Simulation summary

crystal, symmetry, theory, result
AgAsSe, P2₁, r2SCAN, energy above the ground-state hull 84 meV per atom; cohesive energy per atom 2.79 eV atom⁻¹; DOS at the Fermi level 0.017 per eV per atom; bare Sommerfeld coefficient 0.12 mJ/(mol K²); D_calc 6.06 g/cc
CrTa₅W₄, P4/mmm, r2SCAN, energy above the ground-state hull 39 meV per atom; cohesive energy per atom 7.56 eV atom⁻¹; DOS at the Fermi level 0.75 per eV per atom; bare Sommerfeld coefficient 17.7 mJ/(mol K²); D_calc 17.07 g/cc; energy of formation including the spin-orbit interaction -0.049 eV atom⁻¹
CrHfNb, Imma, r2SCAN, energy above the ground-state hull 77 meV per atom; cohesive energy per atom 5.35 eV atom⁻¹; DOS at the Fermi level 0.84 per eV per atom; bare Sommerfeld coefficient 5.94 mJ/(mol K²); D_calc 9.98 g/cc; energy of formation including the spin-orbit interaction 0.074 eV atom⁻¹
At₅CoY₄, C2/m, r2SCAN+rVV10, energy above the ground-state hull 2 meV per atom; DOS at the Fermi level 0.23 per eV per atom; bare Sommerfeld coefficient 5.5 mJ/(mol K²); D_calc 6.99 g/cc; energy of formation including the spin-orbit interaction -0.880 eV atom⁻¹
FeNiTa₂, Amm2, r2SCAN, energy above the ground-state hull 124 meV per atom; cohesive energy per atom 6.38 eV atom⁻¹; DOS at the Fermi level 0.33 per eV per atom; bare Sommerfeld coefficient 3.12 mJ/(mol K²); D_calc 13.92 g/cc; energy of formation including the spin-orbit interaction -0.083 eV atom⁻¹
Ag₅Ga₆Mg, C2/m, r2SCAN, energy above the ground-state hull 73 meV per atom; cohesive energy per atom 2.73 eV atom⁻¹; DOS at the Fermi level 0.29 per eV per atom; bare Sommerfeld coefficient 8.2 mJ/(mol K²); D_calc 7.80 g/cc
Y3RhZn, Fmmm, r2SCAN, energy above the ground-state hull 46 meV per atom; cohesive energy per atom 4.36 eV atom⁻¹; DOS at the Fermi level 0.51 per eV per atom; bare Sommerfeld coefficient 6.00 mJ/(mol K²); D_calc 6.08 g/cc
Ta2Fe3Ga, P63/mmc, r2SCAN, energy above the ground-state hull 0.0 meV per atom; cohesive energy per atom 5.67 eV atom⁻¹; DOS at the Fermi level 0.69 per eV per atom; bare Sommerfeld coefficient 9.78 mJ/(mol K²); D_calc 12.14 g/cc; energy of formation including the spin-orbit interaction -0.216 eV atom⁻¹
As₄Co₃CuLa₂, P4̄m2, r2SCAN, energy above the ground-state hull 59 meV per atom; cohesive energy per atom 4.50 eV atom⁻¹; DOS at the Fermi level 0.33 per eV per atom; bare Sommerfeld coefficient 7.8 mJ/(mol K²); D_calc 7.90 g/cc
AlCu₅P, P4/mmm, r2SCAN, energy above the ground-state hull 94 meV per atom; cohesive energy per atom 3.90 eV atom⁻¹; DOS at the Fermi level 0.28 per eV per atom; bare Sommerfeld coefficient 4.69 mJ/(mol K²); D_calc 7.01 g/cc
SrMgAu11, C2/m, r2SCAN, energy above the ground-state hull 34 meV per atom; cohesive energy per atom 3.48 eV atom⁻¹; DOS at the Fermi level 0.24 per eV per atom; bare Sommerfeld coefficient 7.3 mJ/(mol K²); D_calc 15.1 g/cc; energy of formation including the spin-orbit interaction -0.315 eV atom⁻¹
Ho6BiO12, R-3, r2SCAN, energy above the ground-state hull 14 meV per atom; DOS at the Fermi level 0.42 per eV per atom; bare Sommerfeld coefficient 18.8 mJ/(mol K²); D_calc 8.91 g/cc; net moment of the non-4f electrons 1 μB per formula unit; energy of formation including the spin-orbit interaction -3.276 eV atom⁻¹
AuNbPt, Cmcm, r2SCAN, energy above the ground-state hull 96 meV per atom; cohesive energy per atom 5.57 eV atom⁻¹; DOS at the Fermi level 0.60 per eV per atom; bare Sommerfeld coefficient 4.23 mJ/(mol K²); D_calc 16.06 g/cc; energy of formation including the spin-orbit interaction -0.388 eV atom⁻¹
CuNiZr₄, I422, r2SCAN, energy above the ground-state hull 15 meV per atom; cohesive energy per atom 5.42 eV atom⁻¹; DOS at the Fermi level 0.93 per eV per atom; bare Sommerfeld coefficient 13.08 mJ/(mol K²); D_calc 7.23 g/cc
AuAs2, Pa-3, r2SCAN, energy above the ground-state hull 41 meV per atom; cohesive energy per atom 3.05 eV atom⁻¹; DOS at the Fermi level 0.45 per eV per atom; bare Sommerfeld coefficient 3.21 mJ/(mol K²); D_calc 9.42 g/cc; energy of formation including the spin-orbit interaction -0.018 eV atom⁻¹
YBiRuO6, P-31c, r2SCAN, energy above the ground-state hull 112 meV per atom; cohesive energy per atom 5.10 eV atom⁻¹; DOS at the Fermi level 0.23 per eV per atom; bare Sommerfeld coefficient 4.86 mJ/(mol K²); D_calc 6.82 g/cc; energy of formation including the spin-orbit interaction -1.734 eV atom⁻¹